formula; space group; system; method; remark; result
calcium aluminum phosphide (Ca₅Al₂P₆); Pbam, #55; mobile holes (h⁺); HSE06 + spin-orbit coupling; -; "Seebeck coefficient at 900 K (doping 1e+18 per cm³) 638 μV/K; Seebeck coefficient at 900 K (doping 1e+19 per cm³) 459 μV/K; Seebeck coefficient at 900 K (doping 1e+20 per cm³) 259 μV/K; Seebeck coefficient at 900 K (doping 1e+21 per cm³) 48 μV/K"
bismuth tin selenide (Bi₂Sn₃Se₆); R3̄m, #166; mobile holes (h⁺); r2SCAN + spin-orbit coupling; The undoped crystal's own electrons and holes change the coefficient by 10 μV/K or more up to 10¹⁹ per cm³ at 300 K, up to 10²⁰ at 600 K and up to 10²⁰ at 900 K, and the second set's often at heavier doping and lower temperature too. Those values hang on the overlap, and on giving electrons and holes the same relaxation time. r2SCAN can close a real gap. HSE06 gives these bands a gap of 0.06 eV; "Seebeck coefficient at 900 K (doping 1e+18 per cm³) 85 μV/K; Seebeck coefficient at 900 K (doping 1e+19 per cm³) 90 μV/K; Seebeck coefficient at 900 K (doping 1e+20 per cm³) 125 μV/K; Seebeck coefficient at 900 K (doping 1e+21 per cm³) 90 μV/K"
Sm3TlC; Pm-3m; holes; r2SCAN + spin-orbit coupling; The undoped crystal's own electrons and holes change the coefficient by 10 μV/K or more up to 10²⁰ per cm³ at 300 K, up to 10²¹ at 600 K and up to 10²¹ at 900 K, and the second set's often at heavier doping and lower temperature too. Those values hang on the overlap, and on giving electrons and holes the same relaxation time. r2SCAN can close a real gap. In the DFT code and without spin-orbit coupling, HSE06 gives these bands no gap; "Seebeck coefficient at 900 K (doping 1e+18 per cm³) 10 μV/K; Seebeck coefficient at 900 K (doping 1e+19 per cm³) 10 μV/K; Seebeck coefficient at 900 K (doping 1e+20 per cm³) 18 μV/K; Seebeck coefficient at 900 K (doping 1e+21 per cm³) 73 μV/K"
MgZn7O8; Cm; holes; r2SCAN + spin-orbit coupling; -; "Seebeck coefficient at 900 K (doping 1e+18 per cm³) 809 μV/K; Seebeck coefficient at 900 K (doping 1e+19 per cm³) 611 μV/K; Seebeck coefficient at 900 K (doping 1e+20 per cm³) 414 μV/K; Seebeck coefficient at 900 K (doping 1e+21 per cm³) 223 μV/K"
SrAg2GeS4; I222; electrons; HSE06 + spin-orbit coupling; -; "Seebeck coefficient at 900 K (doping 1e+18 per cm³) -497 μV/K; Seebeck coefficient at 900 K (doping 1e+19 per cm³) -304 μV/K; Seebeck coefficient at 900 K (doping 1e+20 per cm³) -152 μV/K"
AuTe2I; Pmma; electrons; r2SCAN + spin-orbit coupling; The undoped crystal's own electrons and holes change the coefficient by 10 μV/K or more up to 10²⁰ per cm³ at 300 K, up to 10²¹ at 600 K and up to 10²¹ at 900 K, and the second set's often at heavier doping and lower temperature too. Those values, of which some even have their sign reversed, hang on the overlap, and on giving electrons and holes the same relaxation time. r2SCAN can close a real gap. HSE06 gives these bands no gap; "Seebeck coefficient at 900 K (doping 1e+18 per cm³) 10 μV/K; Seebeck coefficient at 900 K (doping 1e+19 per cm³) 9 μV/K; Seebeck coefficient at 900 K (doping 1e+21 per cm³) -61 μV/K"
Ga₂TeS₂; I4₁md, #109; conduction-band electrons; r2SCAN + spin-orbit coupling; -; "Seebeck coefficient at 900 K (doping 1e+18 per cm³) -683 μV/K; Seebeck coefficient at 900 K (doping 1e+19 per cm³) -485 μV/K; Seebeck coefficient at 900 K (doping 1e+20 per cm³) -290 μV/K; Seebeck coefficient at 900 K (doping 1e+21 per cm³) -114 μV/K"
chromium phosphide (CrP₂); C2/m, #12; mobile holes (h⁺); r2SCAN + spin-orbit coupling; The undoped crystal's own electrons and holes change the coefficient by 10 μV/K or more up to 10²¹ per cm³ at 300 K, up to 10²¹ at 600 K and up to 10²¹ at 900 K, and the second set's often at heavier doping and lower temperature too. Those values hang on the overlap, and on giving electrons and holes the same relaxation time. r2SCAN can close a real gap. HSE06 gives these bands no gap; "Seebeck coefficient at 900 K (doping 1e+18 per cm³) 16 μV/K; Seebeck coefficient at 900 K (doping 1e+19 per cm³) 16 μV/K; Seebeck coefficient at 900 K (doping 1e+20 per cm³) 16 μV/K; Seebeck coefficient at 900 K (doping 1e+21 per cm³) 17 μV/K"
copper indium aluminum telluride (Cu₂InAlTe₄); I4̄, #82; conduction-band electrons; r2SCAN + spin-orbit coupling; The undoped crystal's own electrons and holes change the coefficient by 10 μV/K or more up to 10¹⁸ per cm³ at 900 K, and the second set's often at heavier doping and lower temperature too. Those values hang on the gap, and on giving electrons and holes the same relaxation time. r2SCAN usually makes a gap too narrow. HSE06 gives these bands a gap of 1.34 eV; "Seebeck coefficient at 900 K (doping 1e+18 per cm³) -503 μV/K; Seebeck coefficient at 900 K (doping 1e+19 per cm³) -393 μV/K; Seebeck coefficient at 900 K (doping 1e+20 per cm³) -216 μV/K; Seebeck coefficient at 900 K (doping 1e+21 per cm³) -89 μV/K"
Zr3O3N2; Cm; holes; HSE06 + spin-orbit coupling; -; "Seebeck coefficient at 900 K (doping 1e+18 per cm³) 794 μV/K; Seebeck coefficient at 900 K (doping 1e+19 per cm³) 595 μV/K; Seebeck coefficient at 900 K (doping 1e+20 per cm³) 397 μV/K; Seebeck coefficient at 900 K (doping 1e+21 per cm³) 199 μV/K"
zinc beryllium selenide (ZnBeSe₂); Cm, #8; conduction-band electrons; r2SCAN + spin-orbit coupling; -; "Seebeck coefficient at 900 K (doping 1e+18 per cm³) -621 μV/K; Seebeck coefficient at 900 K (doping 1e+19 per cm³) -425 μV/K; Seebeck coefficient at 900 K (doping 1e+20 per cm³) -243 μV/K; Seebeck coefficient at 900 K (doping 1e+21 per cm³) -103 μV/K"
TbAsO4; I41/amd; holes; r2SCAN + spin-orbit coupling; -; "Seebeck coefficient at 900 K (doping 1e+18 per cm³) 876 μV/K; Seebeck coefficient at 900 K (doping 1e+19 per cm³) 678 μV/K; Seebeck coefficient at 900 K (doping 1e+20 per cm³) 480 μV/K; Seebeck coefficient at 900 K (doping 1e+21 per cm³) 282 μV/K"
Ag₂SiTe₃; Cmc2₁, #36; mobile holes (h⁺); HSE06 + spin-orbit coupling; -; "Seebeck coefficient at 900 K (doping 1e+18 per cm³) 628 μV/K; Seebeck coefficient at 900 K (doping 1e+19 per cm³) 444 μV/K; Seebeck coefficient at 900 K (doping 1e+20 per cm³) 259 μV/K; Seebeck coefficient at 900 K (doping 1e+21 per cm³) 102 μV/K"
SrP; P-62m; electrons; HSE06 + spin-orbit coupling; -; "Seebeck coefficient at 900 K (doping 1e+18 per cm³) -593 μV/K; Seebeck coefficient at 900 K (doping 1e+19 per cm³) -401 μV/K; Seebeck coefficient at 900 K (doping 1e+20 per cm³) -227 μV/K; Seebeck coefficient at 900 K (doping 1e+21 per cm³) -125 μV/K"
calcium platinum phosphide (CaPtP); Pmc2₁, #26; mobile holes (h⁺); HSE06 + spin-orbit coupling; -; "Seebeck coefficient at 900 K (doping 1e+18 per cm³) -26 μV/K; Seebeck coefficient at 900 K (doping 1e+19 per cm³) -17 μV/K; Seebeck coefficient at 900 K (doping 1e+20 per cm³) 58 μV/K; Seebeck coefficient at 900 K (doping 1e+21 per cm³) 59 μV/K"
barium lanthanum titanium nitride (BaLa₂TiN₄); Cmcm, #63; mobile holes (h⁺); HSE06 + spin-orbit coupling; -; "Seebeck coefficient at 900 K (doping 1e+18 per cm³) 800 μV/K; Seebeck coefficient at 900 K (doping 1e+19 per cm³) 601 μV/K; Seebeck coefficient at 900 K (doping 1e+20 per cm³) 403 μV/K; Seebeck coefficient at 900 K (doping 1e+21 per cm³) 207 μV/K"
copper mercury tin sulfide (Cu₂HgSnS₄); Pmn2₁, #31; mobile holes (h⁺); HSE06 + spin-orbit coupling; -; "Seebeck coefficient at 900 K (doping 1e+18 per cm³) 188 μV/K; Seebeck coefficient at 900 K (doping 1e+19 per cm³) 502 μV/K; Seebeck coefficient at 900 K (doping 1e+20 per cm³) 319 μV/K; Seebeck coefficient at 900 K (doping 1e+21 per cm³) 145 μV/K"
magnesium molybdenum sulfide (MgMo₃S₄); P1̄, #2; mobile holes (h⁺); HSE06 + spin-orbit coupling; -; "Seebeck coefficient at 900 K (doping 1e+18 per cm³) 764 μV/K; Seebeck coefficient at 900 K (doping 1e+19 per cm³) 566 μV/K; Seebeck coefficient at 900 K (doping 1e+20 per cm³) 368 μV/K; Seebeck coefficient at 900 K (doping 1e+21 per cm³) 175 μV/K"
yttrium copper sulfide (YCuS₂); P2₁2₁2₁, #19; conduction-band electrons; HSE06 + spin-orbit coupling; -; "Seebeck coefficient at 900 K (doping 1e+18 per cm³) -609 μV/K; Seebeck coefficient at 900 K (doping 1e+19 per cm³) -413 μV/K; Seebeck coefficient at 900 K (doping 1e+20 per cm³) -233 μV/K; Seebeck coefficient at 900 K (doping 1e+21 per cm³) -120 μV/K"
Bi2MgTe4; R-3m; electrons; r2SCAN + spin-orbit coupling; The undoped crystal's own electrons and holes change the coefficient by 10 μV/K or more up to 10¹⁹ per cm³ at 600 K and up to 10¹⁹ at 900 K, and the second set's often at heavier doping and lower temperature too. Those values hang on the gap, and on giving electrons and holes the same relaxation time. r2SCAN usually makes a gap too narrow. HSE06 gives these bands a gap of 0.32 eV; "Seebeck coefficient at 900 K (doping 1e+18 per cm³) -66 μV/K; Seebeck coefficient at 900 K (doping 1e+19 per cm³) -144 μV/K; Seebeck coefficient at 900 K (doping 1e+20 per cm³) -164 μV/K"
Be2Sn2AsP3; C2; holes; r2SCAN + spin-orbit coupling; The undoped crystal's own electrons and holes change the coefficient by 10 μV/K or more up to 10¹⁸ per cm³ at 900 K, and the second set's often at heavier doping and lower temperature too. Those values hang on the gap, and on giving electrons and holes the same relaxation time. r2SCAN usually makes a gap too narrow. HSE06 gives these bands a gap of 1.44 eV; "Seebeck coefficient at 900 K (doping 1e+18 per cm³) 606 μV/K; Seebeck coefficient at 900 K (doping 1e+19 per cm³) 426 μV/K; Seebeck coefficient at 900 K (doping 1e+20 per cm³) 245 μV/K; Seebeck coefficient at 900 K (doping 1e+21 per cm³) 107 μV/K"
BaPtS2; Cmcm; electrons; HSE06 + spin-orbit coupling; -; "Seebeck coefficient at 900 K (doping 1e+18 per cm³) -410 μV/K; Seebeck coefficient at 900 K (doping 1e+19 per cm³) -486 μV/K; Seebeck coefficient at 900 K (doping 1e+20 per cm³) -305 μV/K; Seebeck coefficient at 900 K (doping 1e+21 per cm³) -138 μV/K"
magnesium tantalum sulfide (MgTa₂S₄); Imm2, #44; mobile holes (h⁺); HSE06 + spin-orbit coupling; -; "Seebeck coefficient at 900 K (doping 1e+18 per cm³) -13 μV/K; Seebeck coefficient at 900 K (doping 1e+19 per cm³) 233 μV/K; Seebeck coefficient at 900 K (doping 1e+20 per cm³) 205 μV/K; Seebeck coefficient at 900 K (doping 1e+21 per cm³) 83 μV/K"
dolomite-type BaSn(BO₃)₂; -; conduction-band electrons; HSE06 + spin-orbit coupling; -; "Seebeck coefficient at 900 K (doping 1e+18 per cm³) -610 μV/K; Seebeck coefficient at 900 K (doping 1e+19 per cm³) -413 μV/K; Seebeck coefficient at 900 K (doping 1e+20 per cm³) -225 μV/K; Seebeck coefficient at 900 K (doping 1e+21 per cm³) -81 μV/K"